Computed values

Within r2SCAN with spin–orbit coupling, Rb2LiCrS4 (space group No. 70) is found to have a m_orb(Cr) for M ∥ a of -0.015 Bohr magnetons and a Cr orbital magnetic moment (spin quantization axis along b) of -0.014 Bohr magnetons.
Within r2SCAN+rVV10, RbK2TlBr6 (space group R3) is found to have a V_zz(Rb) of 1.77 ×10²¹ V/m², an asymmetry parameter of the electric field gradient at Rb of 0.00, a Rb NQCC (absolute value) of 5.71 MHz, a highest NQR transition frequency for Rb of 2.85 MHz, a V_zz(Tl) of -0.26 ×10²¹ V/m² and an asymmetry parameter of the electric field gradient at Tl of 0.00.
Within r²SCAN, W3Ga (space group No. 223) is found to have a 450 nm reflectance of 55 %, a 550 nm reflectance of 57 %, a 633 nm reflectance of 58 % and a 650 nm reflectance of 59 %.
Tl2SrNpBr8 (space group P2/m) was studied in r2SCAN+rVV10, where its heat of formation equals -1.55 eV atom⁻¹.
F on the S site in SrCuScS3 (space group No. 63) (site 8f at 0 0.37 0.56, in the growth that favours it most) was studied in r2SCAN with HSE06 band edges, where its E_form at the VBM (q = +1) equals 0.43 eV, its E_form at the VBM (q = 0) equals 2.28 eV and its E_form at the VBM (q = -1) equals 4.83 eV.
Co7Cu (space group No. 225) was studied in MACE-MPA-0 (machine-learned potential), where its aggregate compressional wave velocity V_P equals 6.079 km/s, its transverse elastic wave velocity in the polycrystal equals 3.282 km/s and its Debye temperature (elastic) equals 489.7 K.
Within r²SCAN, Li4Tl3Sn (space group No. 139) is found to have a V_zz(Li) of 0.04 ×10²¹ V/m², an asymmetry parameter of the electric field gradient at Li of 0.26, a Li NQCC (absolute value) of 0.043 MHz, a highest NQR transition frequency for Li of 0.022 MHz, a V_zz(Sn) of 6.88 ×10²¹ V/m² and an asymmetry parameter of the electric field gradient at Sn of 0.00.
BaSrMgAs2 (space group No. 36) was studied in r2SCAN+rVV10 and r2SCAN, where its most intense Raman peak equals 91 cm-1, its percent area of the most intense Raman band equals 24, its absolute Raman scattering efficiency of the strongest line equals 680 ×10⁻⁹ per cm per sr, its Raman efficiency (total) equals 2800 ×10⁻⁹ per cm per sr and its mean optical dielectric constant equals 7.85.
Within r2SCAN+rVV10 with HSE06 band edges, a vertical W0.25Mo0.75S2/WS2 heterostructure of monolayers (remark: this method failed a lab check: barrier for holes) is found to have a VBO (WS2 − W0.25Mo0.75S2) of 0.290 eV.
Within r²SCAN, LaNi2Si2N (space group No. 139) is found to have a G-modulus of 67.3 GPa, an E-modulus of 177 GPa, a lateral contraction ratio ν of 0.31, a mass density of 6.28 g/cc, a K of 154 GPa and a universal anisotropy index A^U of 0.25.
Ti2Ag (space group No. 139) (-1% uniaxial strain along [100]) was studied in GGA-PBEsol, where its softest optical mode frequency at q = 0 (negative if unstable) equals 129.8 cm-1.
Within GGA-PBEsol, Rb2MnI5Br (space group No. 107) is found to have an atomic volume of 36.5 Å3/atom.
Within r²SCAN, Sr2Pt4Sn3Ge (space group No. 115) is found to have a shortest Pt–Ge distance of 2.63 Å, a shortest Pt–Sn distance of 2.63 Å and a shortest Sr–Sn distance of 3.48 Å.
Interstitial Cu in Ag2O3 (space group Fdd2) was studied in HSE, where its (+/2+) CTL above the VBM equals 0.76 eV and its (+/2+) CTL below the CBM equals 0.99 eV.
Na on the Sn site complexed with a H interstitial in tetragonal SnO was studied in HSE, where its E_bind (Na(Sn)^{-} + H(i)^{+} ⇌ (Na(Sn)–H(i))^{0}, energy cost of separating the pair) equals 0.57 eV.
Ti4SbPN2 (space group No. 187) was studied in r²SCAN, where its shortest Ti–N distance equals 2.12 Å, its shortest Ti–P distance equals 2.51 Å and its shortest Ti–Sb distance equals 2.85 Å.
a Zr2Si/AlAs(001) Schottky contact was studied in r2SCAN with HSE06 band edges (remark: this method failed its lab check), where its Schottky barrier Φ_n equals 0.76 eV and its Schottky barrier Φ_p equals 1.23 eV.
YAg3 (space group No. 139) was studied in r²SCAN, where its heat of formation equals -0.21 eV atom⁻¹.
Within r2SCAN with spin–orbit coupling, Hf2Co2Ga (space group No. 127) is found to have a magnetocrystalline anisotropy energy per unit volume of 0.29 MJ/m³ and an E_MCA of 0.072 meV per magnetic atom.
Within r²SCAN, Fe3Ni4 (space group No. 71) is found to have a root-mean-square displacement of Fe along one axis at 298 K of 0.070 Å and a root-mean-square displacement of Ni along one axis at 298 K of 0.070 Å.
Within r2SCAN+rVV10, KPt2Se3 (space group No. 166) (at 600 K) is found to have a κ_L along a in a single 100 nm grain of 1.6 W/(m·K), a grain-interior phonon thermal conductivity parallel to b at 100 nm grain size of 1.6 W/(m·K) and an intragrain lattice thermal conductivity along c for a grain size of 100 nm of 0.38 W/(m·K).
TaSbO5 (space group Pmc21) was studied in TPSS (remark: doubtful: it includes the strain energy of another functional's geometry), where its heat of formation equals -2.04 eV atom⁻¹.
Within DFT-LDA, BiTaS4 (space group No. 10) is found to have a bulk elastic modulus of 45 GPa.
C14H20CaO2 (space group No. 43) was studied in r2SCAN+rVV10, where its mean net atomic charge of Ca from Bader analysis equals 1.52 e, its mean net atomic charge of H from Bader analysis equals 0.04 e, its mean net atomic charge of C from Bader analysis equals 0.00 e and its mean net atomic charge of O from Bader analysis equals -1.15 e.
Within HSE, Mg on the Ga site in Ga2S3 (space group No. 44) (remark: further charges may be stable) is found to have a (-/+) CTL above the VBM of 0.60 eV and a (-/+) CTL below the CBM of 1.98 eV.
RbZnSbBr6 (space group No. 149) was studied in r2SCAN+rVV10, where its convex hull distance ΔE_hull equals 65 meV/atom, its atomization energy per atom equals 2.62 eV atom⁻¹, its mass density equals 3.96 g/cc and its formation energy with SOC equals -1.032 eV atom⁻¹.
Within HSE, K3NaCr2Cl9 (space group P-3m1) is found to have a highest Cr on-site moment magnitude within atom-centered spheres of 3.11 Bohr magnetons.
BaLaRh2In4 (space group No. 38) was studied in r²SCAN, where its atomic volume equals 24.3 Å3/atom.
ScNi2B2 (space group No. 15) was studied in r²SCAN, where its atomic volume equals 11.0 Å3/atom.
Zr2AlSn (space group P21/m) was studied in r²SCAN, where its V_zz(Al) equals -1.19 ×10²¹ V/m², its asymmetry parameter of the electric field gradient at Al equals 0.05, its Al NQCC (absolute value) equals 4.22 MHz, its highest NQR transition frequency for Al equals 1.26 MHz, its V_zz(Sn) equals -2.59 ×10²¹ V/m² and its asymmetry parameter of the electric field gradient at Sn equals 0.53.
Within r²SCAN, P on the C site (next to 6 V) in NbVC (space group No. 156) (1 in 12) is found to have an average DOS within approximately ±0.4 eV of the Fermi level of 0.557 states/eV per atom.
Within r2SCAN+rVV10, amorphous (HfO2)0.694(La2O3)0.156(SiO2)0.15 (remark: a learned potential made the glass; this method failed its lab check; its conductivities tend to be low) is found to have an Allen–Feldman (AF) thermal conductivity at T = 300 K of 0.727 W/(m·K) and an α(300 K) of 0.317 mm²/s.